Simulation summary

When ZnGe5As2 in #115 (temperature: 300) is calculated with Boltzmann equation in r²SCAN (remark: without scattering by electrons), the average κL (r2SCAN, 300 K) is 27.5 W/m·K, the lattice contribution to the thermal conductivity along the least conducting axis at room temperature, calculated by solving the BTE with the r²SCAN functional is 21.81 W/m·K and the κL,max/κL,min at room temperature (r2SCAN, BTE) is 1.39. We ran Boltzmann equation in r²SCAN on Sc2CS in #194 (temperature: 300) (remark: without scattering by electrons) and found that its average κL (r2SCAN, 300 K) is 16.17 W/m·K, its lattice contribution to the thermal conductivity along the least conducting axis at room temperature, calculated by solving the BTE with the r²SCAN functional is 13.83 W/m·K and its κL,max/κL,min at room temperature (r2SCAN, BTE) is 1.25.